DFT results

Y3IrO [#63], Si interstitial / r2SCAN meta-GGA (remark: with the framework broken) / interstitial silicon binding energy -0.52 eV